Computed values

r2SCAN predicts that As<sub>2</sub>Co<sub>2</sub>Hf<sub>7</sub> (Imm2) has a DOS(E<sub>F</sub>) (with SOC) of 0.67 per eV per atom. r2SCAN gives Ag<sub>2</sub>Au<sub>9</sub>Mn (P4/mmm) a DOS(E<sub>F</sub>) (with SOC) of 0.31 per eV per atom. r2SCAN predicts that CaRh2IrGa4 (R-3m) has a DOS(E<sub>F</sub>) (with SOC) of 0.42 per eV per atom. r2SCAN gives Ba2SnGe (P21/m) a DOS(E<sub>F</sub>) (with SOC) of 0.25 per eV per atom. r2SCAN gives ZrAu4 (I4/m) a DOS(E<sub>F</sub>) (with SOC) of 0.30 per eV per atom. r2SCAN predicts that AuMgZn<sub>4</sub> (F-43m) has a DOS(E<sub>F</sub>) (with SOC) of 0.36 per eV per atom. r2SCAN predicts that HfNbO4 (P21/c) has a DOS(E<sub>F</sub>) (with SOC) of 0.11 per eV per atom and a cohesive energy including spin-orbit coupling of 7.16 eV atom⁻¹. r2SCAN predicts that Sc2HfAs3 (I4/mmm) has a DOS(E<sub>F</sub>) (with SOC) of 0.26 per eV per atom. r2SCAN predicts that Co<sub>2</sub>CuHf<sub>2</sub> (Immm) has a DOS(E<sub>F</sub>) (with SOC) of 0.69 per eV per atom and a cohesive energy including spin-orbit coupling of 5.27 eV atom⁻¹. r2SCAN predicts that Al<sub>3</sub>Au<sub>2</sub>HfIrZr<sub>2</sub> (Amm2) has a DOS(E<sub>F</sub>) (with SOC) of 0.46 per eV per atom. r2SCAN predicts that AuSbSn<sub>4</sub> (Cmcm) has a DOS(E<sub>F</sub>) (with SOC) of 0.42 per eV per atom. r2SCAN predicts that Pd2Au3Sn2 (C2/m) has a DOS(E<sub>F</sub>) (with SOC) of 0.31 per eV per atom. r2SCAN gives AgAu<sub>2</sub>Ca<sub>2</sub> (Immm) a DOS(E<sub>F</sub>) (with SOC) of 0.42 per eV per atom. r2SCAN gives Co<sub>4</sub>Hf<sub>3</sub>Sc (Pmmm) a DOS(E<sub>F</sub>) (with SOC) of 0.39 per eV per atom and a cohesive energy including spin-orbit coupling of 5.49 eV atom⁻¹. r2SCAN predicts that Al<sub>3</sub>PtTi<sub>12</sub> (P4/mmm) has a DOS(E<sub>F</sub>) (with SOC) of 1.04 per eV per atom and a cohesive energy including spin-orbit coupling of 4.81 eV atom⁻¹. r2SCAN predicts that MgGa6Sn (P4/mmm) has a DOS(E<sub>F</sub>) (with SOC) of 0.37 per eV per atom. r2SCAN gives Hf<sub>6</sub>SbSn (Pm-3) a DOS(E<sub>F</sub>) (with SOC) of 1.18 per eV per atom. r2SCAN+rVV10 gives Ba<sub>2</sub>Bi<sub>5</sub>Rh<sub>3</sub> (Ibam) a DOS(E<sub>F</sub>) (with SOC) of 0.44 per eV per atom. r2SCAN gives PtCrTiO6 (P42nm) a DOS(E<sub>F</sub>) (with SOC) of 0.03 per eV per atom and a cohesive energy including spin-orbit coupling of 5.40 eV atom⁻¹. r2SCAN gives BiRhSm (Pnma) a DOS(E<sub>F</sub>) (with SOC) of 0.57 per eV per atom. r2SCAN predicts that Pt<sub>2</sub>Sc<sub>3</sub> (R-3) has a DOS(E<sub>F</sub>) (with SOC) of 0.90 per eV per atom and a cohesive energy including spin-orbit coupling of 5.58 eV atom⁻¹. r2SCAN gives CrNpOSe<sub>2</sub> (C2/m) a DOS(E<sub>F</sub>) (with SOC) of 0.32 per eV per atom. r2SCAN gives CuPd<sub>14</sub>Ta (P4/mmm) a DOS(E<sub>F</sub>) (with SOC) of 0.81 per eV per atom. r2SCAN predicts that La5Ga2Te (I4/mcm) has a DOS(E<sub>F</sub>) (with SOC) of 0.90 per eV per atom. r2SCAN gives BiLa<sub>5</sub>Zn<sub>2</sub> (I4/mcm) a DOS(E<sub>F</sub>) (with SOC) of 0.74 per eV per atom. r2SCAN gives AuCu<sub>3</sub> (P6<sub>3</sub>/mmc) a DOS(E<sub>F</sub>) (with SOC) of 0.31 per eV per atom. r2SCAN predicts that AsPt<sub>8</sub> (I4/mmm) has a DOS(E<sub>F</sub>) (with SOC) of 1.00 per eV per atom. r2SCAN gives ZrRhSn (P-62m) a DOS(E<sub>F</sub>) (with SOC) of 0.22 per eV per atom. r2SCAN gives GaPtRhTi (I-4m2) a DOS(E<sub>F</sub>) (with SOC) of 0.20 per eV per atom. r2SCAN gives NiPt<sub>2</sub>Y<sub>3</sub> (P2<sub>1</sub>/m) a DOS(E<sub>F</sub>) (with SOC) of 0.65 per eV per atom and a cohesive energy including spin-orbit coupling of 5.52 eV atom⁻¹. r2SCAN predicts that CaRhSn (P4/nmm) has a DOS(E<sub>F</sub>) (with SOC) of 0.59 per eV per atom. r2SCAN gives Mo<sub>3</sub>W<sub>4</sub> (I4/mmm) a DOS(E<sub>F</sub>) (with SOC) of 0.49 per eV per atom.